Calculated properties

Crystal; Symmetry; Theory; Result
alpha-cesium chloride; -; GGA-PBE; "volume of the conventional unit cell 74.16 Å³; number of atoms in the cell 2"
Co3NiSi8; I4/mmm; GGA-PBE; volume of the conventional unit cell (24 atoms) 309.8 Å³